{"formula": "B2AsP", "sg": "Cm", "xc": "DFT (r2SCAN)", "unit cell volume (16 atoms) [Å³]": 202.3}
{"formula": "HgCdSSe", "sg": "Cm", "xc": "DFT (PBEsol)", "conventional cell volume (24 atoms) [Å³]": 644.5}
{"formula": "Sn3CuIr4La2", "sg": "P-4m2", "xc": "DFT (r2SCAN)", "volume of the conventional unit cell (10 atoms) [Å³]": 209.9}
{"formula": "Sn2AgPtSr2", "sg": "Pmc21", "xc": "DFT (r2SCAN)", "cell volume V [Å³]": 308.5, "number of formula units Z": 2, "volume per atom [Å³]": 25.71}